Computed values

Within r2SCAN, SnAg3Sr2 (#8) is found to have a position of the reflectivity dip of 660 nm and a reflectivity at the dip wavelength of 53 %.

Y3Mg2Rh3Zn (Amm2) was studied in r2SCAN, where its position of the reflectivity dip equals 600 nm and its reflectivity at the dip wavelength equals 54 %.

Within r2SCAN, AlIr2TiLa (#119) is found to have a position of the reflectivity dip of 610 nm and a reflectivity at the dip wavelength of 45 %.

Within r2SCAN+rVV10, Sn3AuTe2 (#139) is found to have a position of the reflectivity dip of 630 nm and a reflectivity at the dip wavelength of 66 %.

Ni3Ba (#194) was studied in r2SCAN, where its position of the reflectivity dip equals 480 nm and its reflectivity at the dip wavelength equals 47 %.

Cu5YLa4 (#123) was studied in r2SCAN, where its position of the reflectivity dip equals 560 nm and its reflectivity at the dip wavelength equals 47 %.

Co2ScSiB (#107) was studied in r2SCAN, where its position of the reflectivity dip equals 450 nm and its reflectivity at the dip wavelength equals 40 %.

In4AuPd (#123) was studied in r2SCAN, where its position of the reflectivity dip equals 600 nm and its reflectivity at the dip wavelength equals 58 %.

Within r2SCAN, Co6YSi6 (#191) is found to have a position of the reflectivity dip of 560 nm and a reflectivity at the dip wavelength of 32 %.

CoIn2 (P4/mmm) was studied in r2SCAN, where its position of the reflectivity dip equals 440 nm and its reflectivity at the dip wavelength equals 44 %.

SnAu7Ca2 (#115) was studied in r2SCAN, where its position of the reflectivity dip equals 420 nm and its reflectivity at the dip wavelength equals 40 %.

Within r2SCAN+rVV10, CaNi (P63/mmc) is found to have a position of the reflectivity dip of 580 nm and a reflectivity at the dip wavelength of 41 %.

Within r2SCAN, ordered Sc1.5In0.5N (#194) is found to have a position of the reflectivity dip of 420 nm and a reflectivity at the dip wavelength of 27 %.

Within r2SCAN, Au6Sr2Ba (#191) is found to have a position of the reflectivity dip of 420 nm and a reflectivity at the dip wavelength of 29 %.

Within r2SCAN, Ba3Zn2Sn2 (C2/m) is found to have a position of the reflectivity dip of 450 nm and a reflectivity at the dip wavelength of 40 %.

Sc6RuSn2 (P-62m) was studied in r2SCAN, where its position of the reflectivity dip equals 430 nm and its reflectivity at the dip wavelength equals 43 %.

Within r2SCAN, LaIrSn5 (P4/mmm) is found to have a position of the reflectivity dip of 620 nm and a reflectivity at the dip wavelength of 59 %.

AlB2-type Al2Th was studied in r2SCAN, where its position of the reflectivity dip equals 550 nm and its reflectivity at the dip wavelength equals 57 %.

Within r2SCAN, CaCu2 (Imma) is found to have a position of the reflectivity dip of 720 nm and a reflectivity at the dip wavelength of 62 %.

Within r2SCAN, GaFe4Y (#216) is found to have a position of the reflectivity dip of 690 nm and a reflectivity at the dip wavelength of 49 %.

Within r2SCAN, Ga3AgCa3Ge2 (#189) is found to have a position of the reflectivity dip of 400 nm and a reflectivity at the dip wavelength of 51 %.

Within r2SCAN, Zn2CuMg2 (#59) is found to have a position of the reflectivity dip of 690 nm and a reflectivity at the dip wavelength of 70 %.

Sn2AuBa (#63) was studied in r2SCAN, where its position of the reflectivity dip equals 620 nm and its reflectivity at the dip wavelength equals 47 %.

Rh4Zr3Mg (#166) was studied in r2SCAN, where its position of the reflectivity dip equals 550 nm and its reflectivity at the dip wavelength equals 38 %.

Pb3NiDy5 (#193) was studied in r2SCAN, where its position of the reflectivity dip equals 560 nm and its reflectivity at the dip wavelength equals 43 %.

Pd7SbTe2 (I4/mmm) was studied in r2SCAN, where its position of the reflectivity dip equals 470 nm and its reflectivity at the dip wavelength equals 35 %.

SnAlZr10Sb4 (#97) was studied in r2SCAN, where its position of the reflectivity dip equals 430 nm and its reflectivity at the dip wavelength equals 39 %.

Pd5ScB (#123) was studied in r2SCAN, where its position of the reflectivity dip equals 610 nm and its reflectivity at the dip wavelength equals 47 %.

Within r2SCAN, Ga2ZnAu2La (#164) is found to have a position of the reflectivity dip of 470 nm and a reflectivity at the dip wavelength of 48 %.

La3SeS2 (#71) was studied in r2SCAN+rVV10, where its position of the reflectivity dip equals 520 nm and its reflectivity at the dip wavelength equals 17 %.

Within r2SCAN, GaCa2N (#63) is found to have a position of the reflectivity dip of 520 nm and a reflectivity at the dip wavelength of 31 %.

Within r2SCAN+rVV10, AmCsTe2 (#166) is found to have a position of the reflectivity dip of 500 nm and a reflectivity at the dip wavelength of 15 %.